WCuBa2O6 (I4/mmm, No. 139), at 300 K
functional: r²SCAN
cubic forces at classical thermal displacements percent of harmonic: 17
four phonon percent of heat carrying phonons scattering: 10
tunnelling percent of conductivity: 6

La5As4Se (I4/mmm, No. 139)
functional: r²SCAN+rVV10
nearest neighbours (La–As): 3.01 Å
nearest neighbours (La–Se): 3.08 Å